Calculated properties

According to GGA-PBEsol, PdRb2ClF2Br (Amm2) has a volume of the conventional unit cell (Z = 2) of 348.2 Å³ and a volume per atom of 24.87 Å³. At the r²SCAN level, Sn4AgCo2 (R-3m) shows a volume of the conventional unit cell (hexagonal axes) of 410.4 Å³ and a number of formula units Z of 3. According to r²SCAN, Pd3YbB (Pm-3m) has a unit cell volume (Z = 1) of 78.10 Å³. According to r2SCAN+rVV10, NiCu3Te8 (P-3m1) has a unit cell volume (Z = 1) of 276.0 Å³.